DFT results

Q: What does LAK give for MgO (magnesium oxide) [Fm3̄m]?
A: The unit cell volume is 74.22 Å³, the number of formula units Z is 4 and the volume per atom is 9.278 Å³.

Q: What does PET-OMAD-S (machine-learned potential) give for BaMgIn₃ [I4mm]?
A: The unit cell volume is 286.6 Å³ and the number of atoms in the cell is 10.